DFT results

* BaCu2Si2 [Cmcm]: r2SCAN NN Cu–Si separation 2.35 Å, NN Ba–Si separation 3.29 Å
* YFeO3 (yttrium orthoferrite) [R-3c]: r2SCAN ρ 5.69 g/cm3, energy relative to competing phases 74 meV atom⁻¹, atomisation energy per atom 6.20 eV atom⁻¹; vs experiment: YFeO3 (perovskite, Pnma): density 5.667 g/cm³ (from unit-cell volume)
* ordered Ba0.125Sr0.875Ge2 [Pm]: HSE06 theoretical band gap 0.66 eV
* ordered LiTa0.25Nb0.75O3 [R3]: r2SCAN largest squared electromechanical coupling factor for thickness-shear vibration 47.4 %, largest thin-film piezoelectric coefficient e_31,f 4.32 C/m2, maximum thin-film energy harvesting figure of merit 44.1 GPa
* Ti4N [Pmna]: r2SCAN shear modulus 74 GPa, modulus of elasticity 191 GPa
* C10H11NO2 [P21]: r2SCAN+rVV10 energy above the convex hull 206 meV atom⁻¹, atomisation energy per atom 4.90 eV atom⁻¹, ρ 1.42 g/cm3
* Nb-Pt-Zn compound NbPtZn [P-6m2]: GAM (remark: without LO-TO splitting) highest Γ-point phonon frequency 246 cm⁻¹
* Y3CuGeSe7 [P63]: r2SCAN + SOC spin splitting of the valence band 120 meV, spin-splitting energy ΔE (CB) 3 meV
* MoO2 (molybdenum dioxide) [P63/mmc], temperature: 300: r2SCAN+rVV10 κ_ph ∥ c (300 K, BTE, r2SCAN) 3.05 W m-1 K-1, isotope effect P = κ_pure/κ_nat − 1 on the lattice thermal conductivity at 300 K in vdW-corrected r2SCAN 19.0 %
* nickel iron oxide NiFeO3 [R3]: r2SCAN+U shifted to the HSE06 gap n_o(589 nm) 3.29, index of refraction for c-polarized light (589 nm) 3.64
* La-Mg-Zn compound LaMgZn [P-6m2]: r2SCAN plasma frequency 3.95 eV, root-mean-square Fermi velocity 4.40 ×10⁵ m/s, interconnect figure of merit ρλ 14.5 ×10⁻¹⁶ Ω m², lowest free-carrier plasma energy 3.31 eV, ω_p,max 5.00 eV, resistivity scaling figure of merit ρλ for the best axis 8.96 ×10⁻¹⁶ Ω m²
* Mg4P6N12S [I-43m], S monovacancy: DD-RSH-CAM (remark: further charges may be stable) (2+/1+) CTL above the VBM 3.23 eV, (2+/1+) CTL below the CBM 4.33 eV, (1+/0) CTL above the VBM 3.77 eV, (1+/0) CTL below the CBM 3.79 eV, (0/1-) CTL above the VBM 6.37 eV, (0/1-) CTL below the CBM 1.19 eV
* Y3Ni6Ge2 [Im-3m], double counting: fixed, bands: r2scan, kelvin: 600: r2SCAN+DMFT at 600 K with a fixed double counting magnetic-ion contribution to the states at the poorer edge of the DMFT gap (0 if there is no gap or a wide band sets it) 0.00 %
* Mg-Ru-Sn compound MgRuSn2 [Cmcm]: r2SCAN number of electrons in occupied 4d states per Ru atom 7.7, occupied Ru 4d band center relative to the Fermi level -2.24 eV, number of electrons in occupied 5s states per Sn atom 1.4, occupied Sn 5s band center relative to the Fermi level -7.80 eV, number of electrons in occupied 5p states per Sn atom 2.9, occupied Sn 5p band center relative to the Fermi level -3.56 eV
* amorphous 40.8In2O3·59.2SnO2: r2SCAN (remark: a learned potential made the glass) static k value 15.466
* Tl3NpBr6 [P21/c]: r2SCAN+U energy above the convex hull 28 meV atom⁻¹, ρ 5.91 g/cm3